First-principles data

1. HfZrSn2O8 (space group C2): SevenNet-l3i5 (machine-learned potential) formation energy from the elements -2.5 eV per atom
2. Cs<sub>2</sub>RbNbOF<sub>5</sub> (space group I4mm, tetragonal): DFT-PBEsol DOS within ~0.2 eV of E<sub>F</sub> 0.547 states/eV per atom
3. hafnium titanium silicide Hf<sub>2</sub>TiSi<sub>2</sub> (space group P4/mbm, tetragonal): DFT (r2SCAN) bulk modulus 151 GPa
4. thallium cobalt manganese oxide Tl<sub>2</sub>CoMnO<sub>6</sub> (space group R3, rhombohedral): r2SCAN+U electron effective mass for density of states calculations 0.24 m0, density of states effective mass of holes m<sub>dh</sub> 2.69 m0, smallest splitting between the lowest and next conduction bands near the conduction band minimum 1.47 eV, electron effective mass in the lightest direction 0.32 m0, heaviest principal electron mass 0.38 m0, energy separation between the CBM and the opposite-spin conduction band edge 0.04 eV
5. Sr2PdPt4Ge3 (space group P-4m2): DFT (r2SCAN) N(E<sub>F</sub>) 0.51 per eV per atom
6. CdGeN<sub>2</sub> (space group Pna2<sub>1</sub>, orthorhombic): DD-r2SCANH with spin-orbit coupling computed band gap 2.6 eV
7. lanthanum bismuth oxide La<sub>5</sub>Bi<sub>2</sub>O<sub>12</sub> (space group C2/m, monoclinic), (110) surface plane, terminated by LaO<sub>2</sub> over 2 O and, on the other side, terminated by 2 O over Bi: DFT (r2SCAN) average surface energy 0.66 J/m2, isotropic part of the mean tensile surface stress 0.5 N/m
8. BaIn4Ga2 (space group Cmmm): DFT (r2SCAN) real permittivity ε′ at 633 nm -18, imaginary part of the dielectric function at 633 nm 26
9. zirconium iron germanide ZrFe<sub>6</sub>Ge<sub>4</sub> (space group R-3m, rhombohedral), (10-11) surface plane, terminated by Zr over Fe: DFT (r2SCAN) electron work function 3.4 eV
10. NH4Ni(HCO2)Cl2 (space group C2/c): r2SCAN+U+rVV10 valence-band effective DOS at 300 K 5.2e+19 cm⁻³, spacing between the uppermost valence band and the next one of like spin 0.22 eV, energy separation between the spin-up and spin-down valence-band maxima 0.90 eV
11. Ba3Bi4O12 (space group P4/mmm): DFT (r2SCAN) bulk modulus 121 GPa
12. hexagonal La2O3 (space group P-3m1): r2SCAN0 computed E<sub>g</sub> (direct) 6.39 eV; vs observed: La2O3 (C-form, Ia-3): optical gap 5.6 eV (film, onset of strong absorption, UV absorption edge)